First-principles data

Ba<sub>3</sub>Ta<sub>2</sub>Se<sub>9</sub> in P2<sub>1</sub>/c, #14
functional: BEEF-vdW
cell volume: 1695 Å³
number of formula units Z: 4

ThMn<sub>2</sub>AlSi<sub>2</sub> in Cmmm, #65
functional: r2SCAN
unit cell volume (Z = 2): 196.6 Å³

CsAg2LaCl6 in C2/c
functional: r2SCAN+rVV10
cell volume V (40 atoms): 1265 Å³

CoSbO<sub>4</sub> in C2/c, #15
functional: PBEsol
volume of the conventional unit cell: 285.4 Å³
number of formula units Z: 4
volume per atom: 11.89 Å³

stannite-type Cu<sub>2</sub>ZnSnS<sub>4</sub>
functional: PET-OMAD-S (machine-learned potential)
volume of the unit cell: 310.3 Å³
number of atoms in the cell: 16

Zn<sub>3</sub>Al<sub>2</sub>S<sub>5</sub>Se in R3, #146
functional: PET-OMat-S (machine-learned potential)
unit cell volume (hexagonal axes): 720.2 Å³
number of atoms in the cell: 33

diamond cubic Si in Fd-3m
functional: RPBE
cell volume V: 167.0 Å³
number of atoms in the cell: 8
volume per atom: 20.87 Å³

Mo2W2Pd7Pt in Pmm2
functional: r2SCAN
conventional cell volume (12 atoms): 179.1 Å³

GeO in P4/nmm, #129
functional: r2SCAN+rVV10
cell volume (Z = 2): 54.35 Å³

MgGeN<sub>2</sub> in R-3m, #166
functional: LDA
unit cell volume (hexagonal axes, 12 atoms): 111.9 Å³

CrAl in Pm-3m, #221
functional: PBEsol
unit cell volume: 27.44 Å³
number of atoms in the cell: 2
volume per atom: 13.72 Å³

Co2Pt5NiSi8 in Cm
functional: MACE-MPA-0 (machine-learned potential)
unit cell volume (Z = 2): 447.7 Å³

Bi<sub>4</sub>P<sub>3</sub>Se in Pm, #6
functional: r2SCAN
unit cell volume (8 atoms): 213.5 Å³

double perovskite La<sub>2</sub>ZnRhO<sub>6</sub>
functional: r2SCAN
cell volume: 249.4 Å³
number of atoms in the cell: 20
volume per atom: 12.47 Å³

MgCdZn<sub>2</sub>Te<sub>4</sub> in Pm, #6
functional: r2SCAN+rVV10
unit cell volume: 248.2 Å³
number of formula units Z: 1
volume per atom: 31.03 Å³

MgSn2O3 in Pmmn
functional: PET-OMAD-S+D3(BJ) (machine-learned potential)
remark: doubtful: it relaxed to a cell whose proportions differ from the given one's by over 8%
unit cell volume: 189.4 Å³
number of formula units Z: 2